First-principles data

Calculations on W₃FeS₄ in P1̄ with r²SCAN yield a unit-cell volume of 272.8 Å³, a number of formula units Z of 2 and a volume per atom of 17.05 Å³.
Calculations on Mg₆Se₅S in P31m with r²SCAN yield a unit cell volume (Z = 1) of 307.9 Å³.
Calculations on Nb13VAlB30 in P-6m2 with r²SCAN yield a cell volume of 409.9 Å³, a number of atoms in the cell of 45 and a volume per atom of 9.110 Å³.
Calculations on Ca₂Zn₃O₅ in R3̄m with r²SCAN yield a volume of the conventional unit cell (hexagonal axes) of 337.5 Å³ and a number of formula units Z of 3.
Calculations on MgHg2Zn2Te5 in Imm2 with GGA-PBEsol yield a unit cell volume of 630.7 Å³ and a number of formula units Z of 2.
Calculations on rubidium hexahydroxostannate(IV) in R3̄ with r2SCAN+rVV10 yield a volume of the conventional unit cell (hexagonal axes) of 496.8 Å³ and a number of formula units Z of 3.
Calculations on Ca₃YSb₃ in C2 with r2SCAN+rVV10 yield a volume of the conventional unit cell (28 atoms) of 822.4 Å³ and a volume per atom of 29.37 Å³.
With r2SCAN+rVV10, we obtain for U₂V₂O₉(SeO₄)₂ in P1̄ a unit cell volume of 687.7 Å³, a number of formula units Z of 2 and a volume per atom of 14.95 Å³.